First-principles data

Task: estimate the GGA-PBE result for infinite-layer SrFeO$_{2}$.
Answer: conventional cell volume (Z = 1) 54.02 Å³

Q: What does r²SCAN give for SrNb$_{2}$O$_{6}$ (space group Pbcn)?
A: The conventional cell volume is 485.0 Å³, the number of formula units Z is 4 and the volume per atom is 13.47 Å³.

Q: What does r2SCAN+rVV10 give for Zr$_{2}$TiMo$_{4}$Se$_{14}$ (space group P312)?
A: The conventional cell volume (21 atoms) is 492.7 Å³.

Q: What does AM05 give for bct Sn (space group I4/mmm)?
A: The conventional cell volume (2 atoms) is 52.30 Å³.

Task: estimate the r²SCAN result for RbNi$_{4}$Sb$_{2}$ (space group R$\bar{3}$m).
Answer: conventional cell volume (hexagonal axes, 21 atoms) 415.4 Å³

Q: What does PET-OMAD-S (machine-learned potential) give for Se (space group Pm-3m)?
A: The conventional cell volume is 21.60 Å³ and the number of atoms in the cell is 1.

Task: estimate the r2SCAN+rVV10 result for BiOF (space group Pnma).
Answer: conventional cell volume 189.0 Å³ and number of formula units Z 4

Task: estimate the MACE-MPA-0+D3(BJ) (machine-learned potential) result for Al$_{4}$B$_{4}$N$_{4}$As$_{3}$P (space group P$\bar{6}$m2) (remark: doubtful: it relaxed to a cell whose proportions differ from the given one's by over 8%).
Answer: conventional cell volume 214.0 Å³ and number of formula units Z 1

Task: estimate the PET-OMat-S (machine-learned potential) result for PtPd$_{2}$ (space group Cmcm).
Answer: conventional cell volume (12 atoms) 184.1 Å³

Task: estimate the r²SCAN result for gupeiite (Fe$_{3}$Si).
Answer: conventional cell volume 177.6 Å³ and number of formula units Z 4

Q: What does SevenNet-l3i5 (machine-learned potential) give for In4GaNAs4 (space group I4mm)?
A: The conventional cell volume is 436.0 Å³ and the number of atoms in the cell is 20.

Q: What does rev-vdW-DF2 give for GeSb6S10 (space group R-3m)?
A: The conventional cell volume (hexagonal axes, 51 atoms) is 1212 Å³.

Q: What does HSE give for Mo$_{3}$Ag (space group P2/m)?
A: The conventional cell volume is 63.65 Å³, the number of atoms in the cell is 4 and the volume per atom is 15.91 Å³.

Task: estimate the r²SCAN result for SmCrS$_{3}$ (space group Pnma).
Answer: conventional cell volume (20 atoms) 374.8 Å³

Q: What does r²SCAN give for AuZnGa (space group F$\bar{4}$3m)?
A: The conventional cell volume is 220.2 Å³ and the number of formula units Z is 4.

Q: What does r2SCAN+rVV10 give for BiInO$_{2}$(OH)$_{2}$ (space group Cm)?
A: The conventional cell volume is 200.6 Å³, the number of formula units Z is 2 and the volume per atom is 12.54 Å³.

Q: What does r2SCAN+rVV10 give for CdSn$_{2}$O$_{2}$(PO$_{4}$)$_{2}$ (space group P2$_{1}$/c)?
A: The conventional cell volume (Z = 2) is 374.7 Å³.

Task: estimate the TM result for Hf$_{3}$NbN (space group Pm$\bar{3}$m).
Answer: conventional cell volume (5 atoms) 86.49 Å³ and volume per atom 17.30 Å³

Task: estimate the r2SCAN+rVV10 result for MoW3Cr9 (space group R3m).
Answer: conventional cell volume (hexagonal axes) 497.9 Å³ and number of atoms in the cell 39

Task: estimate the r²SCAN result for PbC$_{4}$O$_{4}$ (space group P4/mmm).
Answer: conventional cell volume (9 atoms) 127.3 Å³

Q: What does r²SCAN give for BaSr2As2 (space group Pnma)?
A: The conventional cell volume (20 atoms) is 686.6 Å³ and the volume per atom is 34.33 Å³.

Q: What does r2SCAN+rVV10 give for Mg11ZnSe12 (space group P3m1)?
A: The conventional cell volume is 1451 Å³ and the number of atoms in the cell is 72.

Q: What does rVV10 give for W4S2Te3Se3 (space group Pm)?
A: The conventional cell volume is 270.2 Å³ and the number of formula units Z is 1.

Q: What does PET-OMat-S (machine-learned potential) give for ScAlO$_{3}$ (space group R3c)?
A: The conventional cell volume (hexagonal axes, 30 atoms) is 301.1 Å³.

Q: What does r²SCAN give for Mg2Pd5P2 (space group P4/mmm)?
A: The conventional cell volume is 137.8 Å³ and the number of atoms in the cell is 9.

Task: estimate the HSE result for Ti2VMoN2 (space group Imm2).
Answer: conventional cell volume 140.0 Å³, number of atoms in the cell 12 and volume per atom 11.67 Å³

Q: What does r2SCAN+rVV10 give for NaAl$_{3}$As$_{2}$Te$_{2}$ (space group P$\bar{4}$m2)?
A: The conventional cell volume (Z = 1) is 222.2 Å³.

Task: estimate the optB88-vdW result for SrMgAg$_{2}$Zn$_{2}$ (space group P$\bar{3}$m1).
Answer: conventional cell volume 130.9 Å³, number of formula units Z 1 and volume per atom 21.82 Å³

Q: What does GGA-PBE give for KLa$_{2}$Pa$_{2}$As$_{5}$ (space group R$\bar{3}$m)?
A: The conventional cell volume (hexagonal axes, Z = 3) is 861.0 Å³ and the volume per atom is 28.70 Å³.

Q: What does DFT-LDA give for Zr$_{3}$Rh$_{2}$AuAl$_{3}$ (space group P$\bar{6}$2m)?
A: The conventional cell volume (9 atoms) is 153.2 Å³ and the volume per atom is 17.02 Å³.

Q: What does HSE give for CsSbS$_{2}$ (space group P2$_{1}$/c)?
A: The conventional cell volume (Z = 4) is 550.7 Å³.

Task: estimate the GGA-PBEsol result for Ta$_{3}$Nb$_{2}$VC$_{6}$ (space group C2/m).
Answer: conventional cell volume (Z = 2) 255.7 Å³